DFT results

cubic Laves phase LuCo2 (No. 227) by r²SCAN -> electronic DOS at the Fermi energy 1.10 per eV per atom
Zr3TcHg2 (No. 123) by r²SCAN -> electronic DOS at the Fermi energy 0.68 per eV per atom
EuNpO4(OH)·H2O (No. 2) by r²SCAN -> electronic DOS at the Fermi energy 0.54 per eV per atom
La2PdSi3 (No. 69) by r²SCAN -> electronic DOS at the Fermi energy 0.63 per eV per atom